DFT results

| formula | space group | theory | remark | result |
|---|---|---|---|---|
| InSb₂Te₄ | R3̄m, rhombohedral | vdW-DF3-opt2 | - | total magnetic moment 0.00 μB per formula unit |
| TaCo4Cu | F-43m | DFT (LDA) | doubtful | magnetic moment 2.65 μB per formula unit |
| Li4Mn3O8 | C2/m | r2SCAN+U | the magnetic order is undecided | total magnetic moment 9.0 μB per formula unit |
| beryllium vanadium oxide Be₁₅VO₁₆ | P1, triclinic | DFT (r2SCAN) | the magnetic order is undecided | total spin moment 3.00 μB/formula unit |